SevenNet-l3i5 (machine-learned potential) gives orthorhombic SrPbRu2O6 (Pmn21, no. 31) a unit cell volume of 253.3 Å³ and a number of atoms in the cell of 20.